DFT results

We ran r²SCAN on Sc11Nb3O24 in P1 and found that its unit cell volume (Z = 2) is 860.3 Å³ and its volume per atom is 11.32 Å³.
We ran r²SCAN on YAl2As in P4/mmm and found that its unit cell volume (Z = 3) is 256.0 Å³.
We ran r2SCAN+rVV10 on Ti(NO3)4 in P21/c and found that its unit cell volume (Z = 4) is 828.9 Å³.
We ran r2SCAN+rVV10 on Pb3Cu2Si2S8 in C2 and found that its unit cell volume (Z = 2) is 689.1 Å³.